r²SCAN with HSE06 band edges gives a dysprosium substitutional on ruthenium in Ru3Al2Si3 (space group P-1) (2i site, fractional coordinates 0.04, 0.29, 0.42, growth regime where this defect forms most readily) a formation energy (EF = Eg/2) of 4.29 eV.
r2SCAN gives PdAuSe4 (space group P2/m) an imaginary part of the interband dielectric function at 0.5 eV of 37, an imaginary part of the interband dielectric function at 0.75 eV of 20, an imaginary part of the interband dielectric function at 1 eV of 22, an imaginary part of the interband dielectric function at 1.25 eV of 13, an imaginary part of the interband dielectric function at 1.5 eV of 12 and an imaginary part of the interband dielectric function at 2 eV of 14.
HSE06 predicts that YIn(BO3)2 (space group R-3) has a calculated minimum direct energy gap of 6.28 eV and a bandgap calculated with spin–orbit coupling (SOC) of 5.83 eV.
r²SCAN+rVV10+SOC predicts that an oxygen substitutional on nitrogen (site 2 of 2) in Ta2CN (space group P-6m2) (25% O doping) has an average DOS within approximately ±0.4 eV of the Fermi level of 0.375 states/eV per atom.
HSE06 with spin–orbit coupling gives holes in AgInSe2 (space group Pna21) a thermoelectric power at room temperature and a carrier density of 1e+18 cm⁻³ of 457 μV/K, a thermoelectric power at room temperature and a carrier density of 1e+19 cm⁻³ of 269 μV/K, a thermoelectric power at room temperature and a carrier density of 1e+20 cm⁻³ of 126 μV/K and a thermoelectric power at room temperature and a carrier density of 1e+21 cm⁻³ of 42 μV/K.
TASK predicts that PbNi2Cl6 (space group P-31m) has a CBM effective mass of 2.41 m_0.
r2SCAN gives Fe2PdAl3 (space group P-3m1) a ΔEf of -0.4 eV per atom.
HSE06+D3 gives Bi2OSe2 (space group P4/nmm) a volume of 23 Å³ per atom.
r²SCAN0 gives Hf2TiSiO8 (space group I-4m2) a calculated bandgap energy of 6.6 eV.
r2SCAN predicts that KAsO3 (space group P212121) has a m*_DOS (electrons) of 0.60 m_0, an effective density of states for electrons at room temperature of 1.2e+19 cm⁻³, an energy separation to the next conduction band of 0.49 eV, a hole effective mass mp* of 9.6 m_0, an effective hole mass for density of states calculations of 12 m_0 and an effective DOS Nv (T = 300 K) of 1e+21 cm⁻³.
r2SCAN predicts that the Pd2Ga/CdZnTe2 (110) contact has an energy per unit interface area of 0.91 J m⁻².
optB88-vdW predicts that a 2D form of Ge2O3 has a conduction band minimum below the vacuum level of 2.6 eV.
r2SCAN gives ilmenite-type zinc metagermanate an electronic contribution to the dielectric constant of 4.01, a frequency of the lowest-lying optic mode at the zone centre of 132 1/cm, a maximum phonon frequency ω_max at Γ (with NAC) of 709 1/cm and an average frequency of the IR-active modes of 232 1/cm.
r2SCAN gives Ti4Mo2C3P3 (space group C2/c) a real part of the dielectric function at 633 nm of 3.5 and an ε2 at 633 nm of 22.
r2SCAN predicts that RbBa2BiO5 (space group Immm) (T = 300 K) has a third-order anharmonic force in classically sampled thermal configurations as a percent of the harmonic force of 16, a 4ph percentage of the scattering rate of heat-carrying modes of 23 and a 100 × κC/(κP + κC) of 14.
a learned potential, Reuss's bound at 300 K, on a structure that the potential relaxed and DFT didn't gives Zr5Si3N (space group P6_3/mcm) a MLIP-predicted bulk modulus (Reuss average) at room temperature of 157.7 GPa.
r²SCAN+SOC predicts that TiMo3 (space group Immm) has an average DOS within approximately ±0.4 eV of the Fermi level of 0.668 states/eV per atom.
r²SCAN+rVV10 predicts that C10H14AuF3N5O2P (space group P-1) has a ΔEf of -0.4 eV per atom.
r2SCAN gives LiSr2Pt2Al (space group Ibam) a Sr 4d PDOS at EF (states/eV/Sr atom) of 0.31, a Pt 5d PDOS at EF (states/eV/Pt atom) of 0.12 and an Al 3p PDOS at EF (states/eV/Al atom) of 0.47.
r2SCAN gives Sc4RuPd3 (space group P4/mmm) a shear modulus μ of 48.8 GPa, an E of 130 GPa, a Poisson coefficient of 0.33, a ρ_calc of 7.14 g/cm3, a bulk modulus (K) of 128 GPa and an AU of 0.10.
HSE06 with spin–orbit coupling predicts that Y2GeTaN5 (space group Cmc2_1) has an electrical conductivity per relaxation time σ/τ of the undoped material at 600 K of 6.4e-05 ×10¹⁸ per Ω m s and an electrical conductivity per relaxation time σ/τ of the undoped material at 900 K of 0.0048 ×10¹⁸ per Ω m s.
r²SCAN+rVV10 shifted to the HSE06 gap predicts that Sr2SbCl (space group I4_1/amd) has a static index of refraction (electronic only) of 2.50, an electronic contribution to the dielectric constant of 6.26, a RI at 589 nm of 2.93, a static electronic birefringence of 0.124, a Δn(589 nm) of 0.008 and an optical absorption edge at 1 μm⁻¹ (direct transitions only) of 1.43 eV.
r²SCAN+U gives Ra3TiTa2O9 (space group P-1) a volume of 14 Å³ per atom.
r²SCAN+D3(BJ) predicts that BiN2F5 (space group Immm) has a calculated min. direct gap of 2.987 eV.